DFT results

According to r2SCAN+rVV10, CaSn2S3 (space group #164) has a cell volume V of 144.9 Å³, a number of atoms in the cell of 6 and a volume per atom of 24.15 Å³.
According to optPBE-vdW, CaCuIn5 (space group P4/mmm) has a unit cell volume of 174.6 Å³ and a number of atoms in the cell of 7.
According to DFT (PBE), PtAl2 (space group I4/mmm) has a conventional cell volume of 91.97 Å³ and a number of atoms in the cell of 6.
At the MACE-MPA-0+D3(BJ) (machine-learned potential) level, MgAl2ZrO6 (space group #123) shows a unit cell volume (10 atoms) of 95.31 Å³.
At the DFT (PBE) level, GeZr3O8 (space group #38) shows a cell volume V of 273.3 Å³ and a number of formula units Z of 2.
At the r2SCANh level, Sr20BiAu7O32 (space group I-42m) shows a volume of the unit cell of 1823 Å³ and a number of formula units Z of 2.
At the r2SCAN+rVV10 level, TlCuS (space group #129) shows a volume of the unit cell of 122.8 Å³ and a number of formula units Z of 2.
At the DFT (r2SCAN) level, TbTl9 (space group #65) shows a unit cell volume (20 atoms) of 574.4 Å³.
According to DFT (PBE), BaSiOS2 (space group #19) has a unit cell volume (Z = 4) of 494.8 Å³ and a volume per atom of 24.74 Å³.
According to DFT (r2SCAN), CsNb3O6(SeO3)(TeO3) (space group #173) has a unit cell volume of 577.4 Å³ and a number of atoms in the cell of 36.
According to DFT (r2SCAN), Al3Cr4TiO12 (space group #148) has a cell volume (hexagonal axes, 120 atoms) of 1121 Å³.
At the DFT (PBEsol) level, HgCdSe2 (space group #156) shows a cell volume of 114.6 Å³ and a number of formula units Z of 1.
According to hybrid DFT (HSE06), cotunnite-type calcium difluoride has a cell volume (Z = 4) of 150.8 Å³.
According to DFT (r2SCAN), monoclinic Li2ZrO3 (space group C2/c) has a cell volume V of 242.4 Å³ and a number of formula units Z of 4.
At the PBE0 level, ZrSnO4 (space group #13) shows a conventional cell volume (12 atoms) of 145.6 Å³ and a volume per atom of 12.13 Å³.
According to r2SCAN+rVV10, Cs2SrCaBr6 (space group #225) has a volume of the conventional unit cell of 1545 Å³, a number of formula units Z of 4 and a volume per atom of 38.63 Å³.
According to hybrid DFT (HSE06), MnZnSi (space group #129) (remark: not the ground state; doubtful: the cell isn't fully relaxed) has a unit cell volume (Z = 2) of 94.23 Å³ and a volume per atom of 15.71 Å³.
According to PET-OMat-S (machine-learned potential), Ti2Nb2CN3 (space group #12) has a volume of the unit cell (Z = 2) of 168.5 Å³.
At the DFT (r2SCAN) level, Al4SnSiS2 (space group I-4) shows a volume of the unit cell of 369.6 Å³ and a number of formula units Z of 2.
According to r2SCAN+SOC, chalcopyrite silver indium ditelluride has a unit cell volume of 545.8 Å³ and a number of atoms in the cell of 16.
According to DFT (r2SCAN), Ti5As4 (space group P63/mcm) has a cell volume V of 281.2 Å³ and a number of formula units Z of 2.
At the DFT (PBEsol) level, Ta2RhH2 (space group #139) shows a unit cell volume of 106.6 Å³ and a number of atoms in the cell of 10.
At the DFT (r2SCAN) level, Cs2AgAu (space group #225) shows a unit cell volume (16 atoms) of 657.0 Å³.
At the DFT (r2SCAN) level, ThCr2Si2C (space group #123) shows a unit cell volume of 87.24 Å³ and a number of atoms in the cell of 6.